Computed values

antimony sulfate (Sb$_2$(SO$_4$)$_3$) (P2$_1$/c), Cl at the O position (Cl$_\text{O}$), 4e position (0.09, 0.55, 0.24), grown under conditions most conducive to this defect
functional: r2SCAN with HSE06 band edges
midgap formation energy: 1.72 eV

Mg6NiIn2 (P-62m)
functional: r2SCAN
average atomic basin volume of magnesium from Bader analysis: 8.0 Å3
average atomic basin volume of nickel from Bader analysis: 45.2 Å3
average atomic basin volume of indium from Bader analysis: 46.1 Å3

Fr$_2$NaAcBr$_6$ (Fm$\bar{3}$m)
functional: r2SCAN+rVV10
E$_f$: -2.10 eV/atom

V2FeGe (Ama2), (011) surface, ending in Fe over V2Ge and, on the other side, ending in VFeGe over V
functional: r2SCAN
average surface formation energy: 2.09 J m⁻²
average isotropic surface stress (positive = tensile): 1.5 N/m

NpBe2Si2 (P4/nmm)
functional: r2SCAN
Drude plasma energy ħΩ_p: 4.16 eV
Fermi-surface rms average of v$_F$: 5.34 ×10⁵ m/s
figure of merit ρ$_{0λ}$: 17.3 ×10⁻¹⁶ Ω m²
ħω_p,min: 2.49 eV
largest principal plasma frequency: 4.78 eV
ρ$_{0λ}$ along the best axis: 13.5 ×10⁻¹⁶ Ω m²

NaLaIn₂Cl₆ (sodium lanthanum indium chloride) (R3)
functional: G0W0+BSE
remark: doubtful
binding energy of the lowest zero-momentum exciton: 1.231 eV
lowest bright exciton energy: 5.429 eV
RI at 589 nm (incl. excitons): 1.799

Y$_2$IrIn$_8$ (P4/mmm)
functional: r2SCAN
remark: metallic, and in good metals electrons carry most of the heat
bulk modulus divided by modulus of rigidity: 2.11
longitudinal sound velocity v$_L$: 3.80 km/s
v$_t$: 2.05 km/s
Debye sound velocity v$_D$: 2.29 km/s
Debye temperature θ$_D$: 238 K
κ$_L$,min: 0.54 W m⁻¹ K⁻¹

ScRh2 (Fd-3m)
functional: r2SCAN
interband ε$_2$ at 3 eV: 10
interband ε$_2$ at 5 eV: 8.2

WRu$_3$N$_4$ (Pmm2)
functional: PBEsol
softest optical mode frequency at q = 0 (negative if unstable): -113.0 cm-1

GaV$_2$O$_6$ (Cm)
functional: r2SCAN+U
VBM offset between the two spin channels: 1.99 eV
E$_{CBM}$(opposite spin) − E$_{CBM}$: 0.10 eV

AgIr(SO$_4$)$_2$ (C2/m), interstitial Ir (Ir$_\text{i}$)
functional: DD-RSH-CAM
remark: further charges may be stable
charge-state transition level (3+/0) referenced to the VBM: 1.73 eV
charge-state transition level (3+/0) under the CBM: 4.15 eV
charge-state transition level (0/1-) referenced to the VBM: 4.61 eV
charge-state transition level (0/1-) under the CBM: 1.26 eV

Sr6TiO8 (Fm-3m), at 300 K
functional: r2SCAN
frequency below which phonons contribute 50% of κ$_L$ in 100 nm grains: 75 cm-1
frequency below which phonons contribute 90% of κ$_L$ in 100 nm grains: 221 cm-1

Ti2Ni2AlSb (I-42d)
functional: r2SCAN
electron band mass: 0.96 m_e

Fr2MnV2O6Br2 (Cmm2)
functional: r2SCAN+U
Néel point: 24 K
magnetic transition temperature from mean-field theory (MFT): 63 K
Curie–Weiss temperature: -66 K
magnon bandwidth W: 6.5 meV
spin-wave velocity along the fastest direction: 4.8 km/s

GdFeO₃ (gadolinium orthoferrite) (Pnma, No. 62)
functional: r2SCAN+U and HSE06
largest ω$_{LO}$ among the polar modes: 651 cm-1

SiTe2 (Ibam)
functional: r2SCAN and r2SCAN+rVV10
ε$_{inf}$: 7.57
ionic permittivity: 1.32
refractive index: 2.75
optical anisotropy Δn: 0.690
optical reflectivity at photon energies below E$_g$: 0.218
electronic polarizability α$_e$: 17.0 Å³ per formula unit

La$_3$YNi$_8$ (R3m)
functional: r2SCAN
modulus of rigidity (G): 35.3 GPa
modulus of elasticity: 95.9 GPa
Poisson coefficient: 0.36
calculated density: 8.45 g/cm^3
incompressibility K: 114 GPa
elastic anisotropy (universal index): 0.13

beta-zinc diphosphide, Bi at the P position (Bi$_\text{P}$) (site 1 of 4), 1 out of 32
functional: vdW-DF-cx
energy of substitution: 1.90 eV

Pt3GaO8 (R-3m)
functional: r2SCAN+rVV10
monolayer work function: 7.67 eV
net magnetic moment of the monolayer: 1 μB per formula unit
layer thickness between outermost atomic planes: 1.92 Å
monolayer strain on release from the crystal: -0.4 %
center-to-center distance between adjacent layers in the bulk: 4.23 Å
minimum interatomic separation between neighbouring layers: 2.94 Å

Mn$_2$VSe$_6$ (C2/m), at T = 300 K
functional: r2SCAN+rVV10
median MFP of heat-carrying phonons: 37 nm
v$_{median}$ of heat-carrying phonons: 2.2 km/s
τ$_{median}$ of heat-conducting phonons: 15 ps

Pb$_4$Se$_2$STe (Cm), +2% strain applied along the [001] axis
functional: PET-MAD-S 1.6 (machine-learned potential)
strain-induced change in total energy: 1.501 meV per atom
σ (uniaxial, tension positive): 0.781 GPa

SrAs2P (C2/m)
functional: HSE06
calculated band gap E$_g$: 0.13 eV

a-B-La-Si-Ti-O (cation ratio B:La:Si:Ti = 62:24:7:7)
functional: r2SCAN+rVV10
remark: a learned potential made the glass
mass density (ρ): 3.659 g/cm^3
modulus of elasticity: 60.665 GPa
average coordination number of the cations: 4.506
average distance between bonded atoms: 1.931 Å
ΔE$_{form}$: -2.968 eV/atom

KPt$_2$S$_3$ (R$\bar{3}$m)
functional: r2SCAN
average Bader charge of K: 0.84 e
average Bader charge of Pt: 0.26 e
average Bader charge of S: -0.46 e